Simulation summary

* SrAlSiP3 (P21): vdW-DF2 volume of the conventional unit cell (12 atoms) 303.0 Å³, volume per atom 25.25 Å³
* VSbO5 (C2/c): r²SCAN+rVV10 volume of the unit cell (Z = 4) 395.4 Å³, volume per atom 14.12 Å³